Simulation summary

Formula  Space group  Theory  Result
Na2Hg(SO4)2  C2/c, monoclinic  DFT (r2SCAN)  hole effective mass m_h* at 11° from [100] 1.1 m_e; hole effective mass along the b axis 2.5 m_e; hole effective mass m_h* at 11° from the (001) normal 8.9 m_e
ordered HfSn0.5Ge0.5O4  C222, orthorhombic  DFT (r2SCAN)  electron effective mass 0.46 m_e